Calculated properties

According to DFT (LDA), Mn2CoAl in F-43m (remark: doubtful) has a max. atomic spin moment ms of 2.633 Bohr magnetons.
According to SCAN, TlFeF6 in R-3 has a max. atomic spin moment ms of 4.274 Bohr magnetons.
According to hybrid DFT (HSE06), Mn₂PbF₆ in No. 162 (in the PbCo₂F₆ lattice) has a max. atomic spin moment ms of 4.628 Bohr magnetons.
According to PBEsol+D3(BJ), the neutral point defect v(H) (site 3 of 3) in LiH₃NI in No. 4 (24 atoms per supercell) (remark: doubtful: differences from other cells or methods may come from unequal k-meshes, smearings or other settings) has a max. atomic spin moment ms of 0.312 Bohr magnetons.
At the DFT (PBEsol) level, Co₄Si in No. 87 (120° spiral magnetic order) shows a max. atomic spin moment ms of 0.021 Bohr magnetons and an electronic density of states near the Fermi level (within about 0.4 eV) of 1.594 states/eV per atom.
At the PBE+U level, CrAgKO₃ in No. 63 shows a max. atomic spin moment ms of 2.140 Bohr magnetons.
At the DFT (PBEsol) level, CsTmS2 in R-3m (+2% biaxial strain in the (0001) plane) shows a max. atomic spin moment ms of 1.633 Bohr magnetons and a mean in-plane stress σ∥ (positive = tensile) of 1.485 GPa.
At the DD-r²SCANH level, the point defect Ru(Ga) in GaP (gallium monophosphide) (on 1 of 27 sublattice sites) shows a max. atomic spin moment ms of 0.368 Bohr magnetons.